According to r2SCAN meta-GGA, PtRh₂Nb (P4/mmm) has a Drude plasma frequency of 4.82 eV, a r.m.s. Fermi speed of 4.21 ×10⁵ m/s, a ρ0 × λ of 10.3 ×10⁻¹⁶ Ω m², an ωp,min of 4.68 eV, a largest principal plasma frequency of 4.88 eV and a product of bulk resistivity and mean free path (ρ0λ) along the optimal axis of 9.96 ×10⁻¹⁶ Ω m².
At the r2SCAN meta-GGA level, ScLu₁₅O₂₄ (C2) shows a lutetium phonon band centre of 143 cm^-1, a scandium phonon band centre of 279 cm^-1 and an oxygen phonon band centre of 426 cm^-1.
According to r2SCAN meta-GGA, La2Pd12As7 (P-3) has a magnetization M of 0.00 Bohr magnetons per atom.
According to r2SCAN meta-GGA, the ZrCa₄N₄(2-21) surface (P-1) (outermost layer CaN (out of ZrCa4N4), subsurface Ca3ZrN3 (out of ZrCa4N4) and ZrCa4N4) has an occupied surface-state energy relative to the VBM of 0.29 eV, an energy of the lowest unoccupied surface state below the CBM of 1.17 eV and a direction-averaged surface stress (tensile positive) of -0.3 N/m.
At the r2SCAN+rVV10 level, La₃P₂Te (P-3m1) shows a bulk modulus B of 72 GPa.
According to r2SCAN meta-GGA, Ir₂VNb₅ (P-4m2) (remark: metallic, and in good metals electrons carry most of the heat) has a ratio of bulk to shear moduli (K/G) of 2.11, a longitudinal speed of sound of 5.82 km s⁻¹, a transverse acoustic velocity of 3.14 km s⁻¹, a Debye velocity of 3.50 km s⁻¹, a Debye temperature θD of 410 K and a glass limit of κ_lat of 1.0 W m-1 K-1.
According to r2SCAN meta-GGA, Cu₄PdTa (F-43m) (remark: metallic, and in good metals electrons carry most of the heat) has a κe (Wiedemann–Franz, 300 K) of 18 W m-1 K-1, a ratio of bulk to shear moduli (K/G) of 2.22, a longitudinal speed of sound of 5.24 km s⁻¹, a transverse acoustic velocity of 2.78 km s⁻¹, a Debye velocity of 3.11 km s⁻¹, a Debye temperature θD of 396 K and a glass limit of κ_lat of 1.1 W m-1 K-1.
According to r2SCAN + SOC, Bi₂IrCoZr₂ (Pm) has a r2SCAN band gap with spin-orbit coupling of 0.85 eV.
According to r2SCAN+rVV10, C18H24N6O6S2 (P-1) has an elastic constant C45 of 0.8 GPa, an elastic constant C46 of -0.1 GPa and an elastic constant C56 of -0.1 GPa.
According to HSE06 hybrid DFT, the Al₄GaP₂As₃(100) surface (Imm2) (slab thickness = 5.9 Å) has a surface energy σ of 0.90 J/m2.
According to r2SCAN meta-GGA, AlTlF₄ (I4/mcm) has a Bader volume averaged over Tl sites of 26.4 Å3, a Bader volume averaged over Al sites of 3.0 Å3 and a Bader volume averaged over F sites of 13.2 Å3.
At the r2SCAN+rVV10 with HSE06 band edges level, monolayer Mo₀.₇₅W₀.₂₅Te₂ stacked on monolayer PtSeS (remark: this method failed a lab check: barrier for holes) shows a valence band offset of the bottom layer with respect to the top layer of -1.57 eV.
According to HSE06 hybrid DFT, CoCu₃Cs₂F₁₀ (P-1) has a calculated Eg of 3.21 eV.
According to r2SCAN+rVV10, a-Na₂O–B₂O₃ (50 mol% Na₂O, 50 mol% B₂O₃) (remark: a learned potential made the glass) has an optical dielectric constant of 2.21 and a static dielectric constant ε0 of 6.36.
According to r2SCAN+rVV10, C₁₆H₁₉N₂Sb (P-1) has an electric field gradient Vzz at Sb of -39.5 ×10²¹ V/m², a ηQ(Sb) of 0.23, an absolute value of the nuclear quadrupole coupling constant of antimony of 519 MHz and a maximum antimony nuclear quadrupole resonance (NQR) frequency of 154 MHz.
At the r2SCAN+rVV10 level, Au₂ZnSiTe₄ (I-42m) shows an electric field gradient Vzz at Te of 37.0 ×10²¹ V/m² and a ηQ(Te) of 0.29.
At the r2SCAN meta-GGA level, MnRuRh4 (P4/mmm) shows a Drude plasma frequency of 4.85 eV, a r.m.s. Fermi speed of 3.43 ×10⁵ m/s, a ρ0 × λ of 7.87 ×10⁻¹⁶ Ω m², an ωp,min of 2.39 eV, a largest principal plasma frequency of 5.69 eV and a product of bulk resistivity and mean free path (ρ0λ) along the optimal axis of 5.76 ×10⁻¹⁶ Ω m².
At the r2SCAN meta-GGA level, BiRu₃La₆ (P2₁/m) shows a ΔEf of -0.45 eV atom⁻¹.
At the r2SCAN+rVV10 level, GaCa₂GeAs (P2₁/m) shows an absolute value of the nuclear quadrupole coupling constant of germanium of 13.4 MHz, a maximum germanium nuclear quadrupole resonance (NQR) frequency of 2.21 MHz, an electric field gradient Vzz at As of 13.1 ×10²¹ V/m², a ηQ(As) of 0.85, an absolute value of the nuclear quadrupole coupling constant of arsenic of 98.5 MHz and a maximum arsenic nuclear quadrupole resonance (NQR) frequency of 54.9 MHz.
According to r2SCAN with HSE06 band edges, Fe replacing Ta (Fe_Ta) in anosovite-type Ta₃N₅ (8f site at (0, 0.13, 0.56)) (remark: further charges may be stable) has a ZPL (h⁺ capture at q = -2) of 1.23 eV, a reorganization energy for hole capture by the q = -2 defect of 0.57 eV, a mean phonon energy of the q → q + 1 hole-capture transition with q = -2 of 53 meV, a HR factor S, lower limit (h⁺ capture, charge state -2) of 10.6, a classical activation barrier to radiationless hole capture at a centre of charge -2 of 0.19 eV and a luminescence peak if a centre of charge -2 captures a hole radiatively of 0.66 eV.
According to r2SCAN+rVV10, ordered Mg₀.₅Cd₀.₅Se (Cm) has a spontaneous polarization Ps of 50.2 μC/cm², a ferroelectric switching barrier (upper bound) of 69.5 meV/atom, a potential-well depth of the polar phase (upper limit) of 69.5 meV/atom, an upper bound on the theoretical polarization switching field of 22.8 MV/cm and a total-energy difference E(nonpolar reference) − E(polar) of 69.5 meV/atom.
At the r2SCAN meta-GGA level, ZnMgLi₂N₂ (R3m) shows a mean atomic volume of 9.9 Å³/atom.
According to r2SCAN meta-GGA, Co₆Ti₇ (R-3m) has a ΔEf of -0.22 eV atom⁻¹.
At the r2SCAN shifted to the HSE06 gap level, Zn₂CaSrAs₃ (C2/m) shows a long-wavelength index of refraction of 3.26, a high-frequency dielectric constant of 10.7, a 589 nm refractive index of 3.52, an optical birefringence (λ → ∞) of 0.184, a refractive-index anisotropy at 589 nm of 0.141 and a threshold energy for direct absorption of 1 per micrometer of 1.33 eV.
According to r2SCAN+rVV10 with HSE06 band edges, AgIn₅Se₈ (001) on top of PtGeSe (010) has a valence band offset of the film with respect to the substrate of -0.594 eV and a conduction band offset of the film with respect to the substrate of -0.310 eV.
At the r2SCAN meta-GGA level, ZnPt₂Cr (I4/mmm) shows a calculated Eg of 0.00 eV.
According to r2SCAN meta-GGA, CsZr₂P₃O₁₂ (R-3c) has a ΔEf of -2.97 eV atom⁻¹.
At the r2SCAN meta-GGA level, the (010) surface of MgCd2Se3 (Imm2) (remark: on (010), next to Cd and Se) shows a dissociation barrier of adsorbed H₂ (r2SCAN) of 1.28 eV, a DFT-r2SCAN reaction barrier for H₂ dissociation starting from the free molecule and clean surface of 1.217 eV, a r²SCAN co-adsorption energy of adjacent H₂ fragments of 1.05 eV and an ETS for H₂ dissociation in r2SCAN of 1.22 eV.
According to r2SCAN meta-GGA, Pd₃Li₂Ge (P-3m1) has a resistivity–mean free path product along the worst axis of 12.7 ×10⁻¹⁶ Ω m².
At the r2SCAN+rVV10 level, CuSr₂As₂ (C2/m) shows a mean atomic volume of 24.6 Å³/atom.
At the SevenNet-l3i5 (machine-learned potential) level, CaRhBr6 (R-3) shows a ΔEf of -0.98 eV atom⁻¹.
At the r2SCAN meta-GGA level, a neutral Mn antisite on the Co site (Mn_Co) (8-fold site) in Ga₄Co₂Mn (P4/mmm) (28 atoms/cell) (remark: doubtful) shows a near-Fermi-level density of states (DOS, window half-width ≈ 0.4 eV) of 0.467 states/eV per atom and a maximum local spin moment of 3.313 μ_B.